First-principles data

formula; space group; case; functional; frequency at which the normalised accumulated lattice thermal conductivity reaches 50% [cm-1]; frequency at which the normalised accumulated lattice thermal conductivity reaches 90% [cm-1]
SrAgP; P63/mmc; at 600 K; r²SCAN; 66; 135
Mg4TeSe2S; P-4m2; at 300 K; r2SCAN+rVV10; 47; 110
AlInO3; P63/mmc; at 300 K; r²SCAN; 86; 275
NiSb2F12; P-1; at 300 K; r2SCAN+U+rVV10; 48; 198
Zn5Se4S; P3m1; at 300 K; r²SCAN; 43; 91
BaSiB2O6; R-3; at 600 K; r²SCAN; 142; 526
CaBa5Te6; C2/m; at 300 K; r2SCAN+rVV10; 37; 74
TeSe3O; P1; at 300 K; r2SCAN+rVV10; 23; 72
SrMnSeO6; P312; at 600 K; r2SCAN+U; 88; 348
BiCa2Sr2SbO; I4mm; at 600 K; r2SCAN+rVV10; 42; 191
Cr5AlS8; F-43m; at 300 K; r²SCAN; 58; 138
Fe2Ba4S4I5; I4/m; at 600 K; r2SCAN+rVV10; 38; 165
Ca4TaN4; P-1; at 600 K; r²SCAN; 57; 180
PdCaF4; I4/mcm; at 300 K; r²SCAN; 63; 184
Ti2FeMnO6; P1; at 300 K; r2SCAN+U; 74; 204
Sr2CoInO5; Cmc21; at 300 K; r2SCAN+U; 57; 185